Simulation summary

- NiPtO4 in I41md: r²SCAN+U unscreened free-carrier plasma energy ħω_p 2.10 eV, minimum Drude plasma frequency over polarization directions 1.58 eV, lowest volume plasmon energy E_p 8.88 eV, opaque-surface solar absorptance α_sol 62 %, T_vis of a 10 nm film 65 %, width of the energy range where the principal components of Re ε differ in sign 0.00 eV
- Rh5Pd in P4/mmm: DFT (r2SCAN) unscreened free-carrier plasma energy ħω_p 7.77 eV, minimum Drude plasma frequency over polarization directions 7.19 eV, lowest volume plasmon energy E_p 8.79 eV, plasmonic quality factor −ε_1/ε_2 at 633 nm 1.3, opaque-surface solar absorptance α_sol 16 %, T_vis of a 10 nm film 11 %
- CaPdPtGe2 in P4/nmm: DFT (r2SCAN) unscreened free-carrier plasma energy ħω_p 4.92 eV, minimum Drude plasma frequency over polarization directions 3.07 eV, lowest volume plasmon energy E_p 13.78 eV, plasmonic quality factor −ε_1/ε_2 at 633 nm 0.99, opaque-surface solar absorptance α_sol 33 %, T_vis of a 10 nm film 39 %
- Y8PTe4S3 in R-3m: r²SCAN+rVV10 unscreened free-carrier plasma energy ħω_p 2.84 eV, minimum Drude plasma frequency over polarization directions 1.67 eV, lowest volume plasmon energy E_p 16.64 eV, opaque-surface solar absorptance α_sol 51 %, T_vis of a 10 nm film 42 %, width of the energy range where the principal components of Re ε differ in sign 0.77 eV
- Ta2RhPd in I4/mmm: DFT (r2SCAN) unscreened free-carrier plasma energy ħω_p 6.69 eV, minimum Drude plasma frequency over polarization directions 6.59 eV, lowest volume plasmon energy E_p 14.44 eV, plasmonic quality factor −ε_1/ε_2 at 633 nm 0.27, opaque-surface solar absorptance α_sol 35 %, T_vis of a 10 nm film 17 %
- SrAg6Al6 in Immm: DFT (r2SCAN) unscreened free-carrier plasma energy ħω_p 4.54 eV, minimum Drude plasma frequency over polarization directions 4.48 eV, lowest volume plasmon energy E_p 11.73 eV, plasmonic quality factor −ε_1/ε_2 at 633 nm 0.64, opaque-surface solar absorptance α_sol 30 %, T_vis of a 10 nm film 21 %
- MnCuAu in I4mm: DFT (r2SCAN) unscreened free-carrier plasma energy ħω_p 6.74 eV, minimum Drude plasma frequency over polarization directions 6.35 eV, lowest volume plasmon energy E_p 10.70 eV, plasmonic quality factor −ε_1/ε_2 at 633 nm 0.07, opaque-surface solar absorptance α_sol 38 %, T_vis of a 10 nm film 36 %
- La3Ag4P4O2 in I4/mmm: DFT (r2SCAN) unscreened free-carrier plasma energy ħω_p 2.47 eV, minimum Drude plasma frequency over polarization directions 0.54 eV, lowest volume plasmon energy E_p 1.10 eV, transparency bandwidth above the plasmon resonance 0.57 eV, opaque-surface solar absorptance α_sol 62 %, T_vis of a 10 nm film 40 %
- TiTaRh2 in P4/mmm: DFT (r2SCAN) unscreened free-carrier plasma energy ħω_p 5.60 eV, minimum Drude plasma frequency over polarization directions 4.83 eV, lowest volume plasmon energy E_p 10.26 eV, opaque-surface solar absorptance α_sol 39 %, T_vis of a 10 nm film 18 %, width of the energy range where the principal components of Re ε differ in sign 0.00 eV
- Sc4Sb3As in Cmmm: DFT (r2SCAN) unscreened free-carrier plasma energy ħω_p 2.44 eV, minimum Drude plasma frequency over polarization directions 2.31 eV, lowest volume plasmon energy E_p 15.95 eV, opaque-surface solar absorptance α_sol 56 %, T_vis of a 10 nm film 32 %, width of the energy range where the principal components of Re ε differ in sign 0.00 eV
- CaEuCu2Sb2 in P-3m1: DFT (r2SCAN) unscreened free-carrier plasma energy ħω_p 1.35 eV, minimum Drude plasma frequency over polarization directions 0.65 eV, lowest volume plasmon energy E_p 12.89 eV, opaque-surface solar absorptance α_sol 58 %, T_vis of a 10 nm film 18 %, width of the energy range where the principal components of Re ε differ in sign 0.00 eV
- ordered SnAs0.5P0.5 in Amm2: DFT (r2SCAN) unscreened free-carrier plasma energy ħω_p 7.20 eV, minimum Drude plasma frequency over polarization directions 2.66 eV, lowest volume plasmon energy E_p 16.01 eV, opaque-surface solar absorptance α_sol 38 %, T_vis of a 10 nm film 15 %, width of the energy range where the principal components of Re ε differ in sign 0.81 eV